Calculated properties

Crystal, Symmetry, System, Functional, Remark, Result
Rb3ClBr2, No. 164, -, r2SCAN-L, -, mean electron effective mass 0.41 electron masses
Ti3W3C2N4, No. 194, -, DFT-r2SCAN, -, shear modulus 225 GPa; Young's modulus 555 GPa
Ir2VIn, No. 123, -, DFT-r2SCAN, -, "electrons per atom (filled shells, In 5p) 2.3; band centre from the Fermi level (filled shells, In 5p) -4.73 eV"
monoclinic hafnium(IV) oxide, -, "P_i migration, singly negative", DFT-r2SCAN, -, migration barrier (within the (1 0 0) plane) 1.57 eV; upper bound on the migration barrier (in all three dimensions) 2.51 eV
Sb3AsS6, No. 36, -, DFT-HSE06, -, computed band gap 2.13 eV
Na2PdS8O26, No. 14, -, DFT-r2SCAN, -, volume 14.1 Å³ per atom
Ir(111) on KCl(001) (rock salt structure), -, -, r2SCAN+rVV10, this method failed a lab check: a work of adhesion's change between two substrates, work of separation 0.46 J/m²; work of adhesion (at most twice the metal's surface energy) 0.46 J/m²; contact angle 147 degrees
Ba(OH)Br (barium hydroxide bromide), No. 62, F at the O position, r2SCAN with HSE06 band edges, -, transition level above valence band (+1/-1) 3.70 eV; transition level below conduction band (+1/-1) 2.05 eV
(100) K2Nb3O5Cl7 surface, No. 15, K termination above 3 Cl, DFT-r2SCAN, -, surface energy 0.09 J/m²
Ga3AlSeTe5, No. 8, -, DFT-r2SCAN, -, formation energy -0.48 eV per atom
cubic BaO (100) on a tetragonal K2PdCl4 (111) substrate, -, -, r2SCAN+rVV10, -, work of separation 0.244 J/m²; shortest distance across 3.10 Å; interface dipole -1.28 eV
Li2YNpS4, No. 10, -, r2SCAN shifted to the HSE06 gap, -, computed onset above band gap 0.22 eV; onset of direct absorption at 10 per μm 2.51 eV; direct absorption at 589 nm 2.8 per μm; efficiency of an ideal solar cell 0.5 μm thick by direct absorption 19.6 %
TlTiO(PO4) (thallium titanyl phosphate), No. 33, -, r2SCAN + SOC, -, valence spin splitting 0.00 meV; conduction spin splitting 0.00 meV
YNb2O5N, No. 1, -, DFT-r2SCAN, -, electron density of states mass 13 m_e; effective density of conduction states at 300 K 1.2e+21 per cm³; distance to the next conduction band 0.01 eV; hole mass 6.5 m_e; hole density of states mass 4.9 m_e; effective density of valence states at 300 K 2.7e+20 per cm³
La2Ir3PdSb4, No. 115, -, DFT-r2SCAN, -, absorption of a small sphere in water (400 to 700 nm) 16 μm²/μm³; absorption of a small sphere in water (700 to 1350 nm) 8.8 μm²/μm³
amorphous Al0.58Si0.22Sr0.2O1.51, -, -, r2SCAN+rVV10, a learned potential made the glass, density 3.12 g/cm³
KTi2Cl6, C2/m, -, r2SCAN+U+rVV10 shifted to the HSE06 gap, -, computed onset above band gap 0.00 eV; onset of direct absorption at 10 per μm 1.04 eV; direct absorption at 589 nm 0.042 per μm
K2Pa(PO4)2, No. 147, -, DFT-r2SCAN, -, mean electron effective mass 11.00 electron masses
YScNi2Zn, No. 44, -, DFT-r2SCAN, -, elastic constant (C44) 22.3 GPa; elastic constant (C55) 35.7 GPa; elastic constant (C66) 57.5 GPa
LaCoGe3, No. 107, -, DFT-HSE06, -, spin moment of Co 0.00 μB
Sr6AsP2Cl3, No. 12, -, r2SCAN+rVV10, -, volume 29.9 Å³ per atom
cubic Ir (100) contact to cubic MnSe (100), -, -, r2SCAN+rVV10 with HSE06 band edges, this method failed a lab check: a barrier's change between two metals on one substrate, electron barrier 0.94 eV; hole barrier 1.25 eV
Mg4PdZn3, No. 123, -, DFT-r2SCAN, -, mean Bader basin volume (Mg) 6.1 Å³; mean Bader basin volume (Pd) 28.0 Å³; mean Bader basin volume (Zn) 27.5 Å³
La3Si6N11, No. 100, -, DFT-r2SCAN, signs depend on the cell's orientation, ions' part of the Pockels coefficient (r33) -2.43 pm/V; ions' part of the Pockels coefficient (r13) -1.44 pm/V; ions' part of the Pockels coefficient (r51) -0.21 pm/V
AgBi2Sb, No. 47, -, DFT-PBEsol, doubtful, mean Fermi velocity 7.897 10⁵ m/s
Ca2IrAu, No. 123, 193Ir Mössbauer spectroscopy, DFT-r2SCAN, -, isomer shift against Ir metal (Ir) 1.19 mm/s
MgPt5Sb, P4/mmm, -, DFT-r2SCAN, -, nearest neighbours (Pt–Sb) 2.69 Å; nearest neighbours (Mg–Pt) 2.79 Å; nearest neighbours (Pt–Pt) 2.79 Å
AlVO3, No. 2, -, r2SCAN+U, -, "rms displacement at 298 K (Al, a) 0.057 Å; rms displacement at 298 K (Al, b) 0.058 Å; rms displacement at 298 K (Al, c) 0.059 Å; rms displacement at 298 K (V, a) 0.055 Å; rms displacement at 298 K (V, b) 0.056 Å; rms displacement at 298 K (V, c) 0.056 Å"
Hf3AlN, No. 63, dilute O at the N position, DFT-r2SCAN, -, heat of solution at saturation 0.24 eV; change of volume -0.5 Å³ per solute atom
SrPdP, No. 194, "neutral Pd-site vacancy, under palladium-rich conditions", DFT-r2SCAN, -, unrelaxed formation energy 1.52 eV; change of net moment 0.0 μB
CdHg3ZnSe5, No. 160, -, SCAN+rVV10, -, formation energy -0.37 eV per atom
La4PdCu2Si3HCl, R3m, -, DFT-r2SCAN, the magnetic order is undecided, largest atomic moment 0.16 μB; magnetisation 0.04 T; size of the spin polarisation at Fermi level 9 %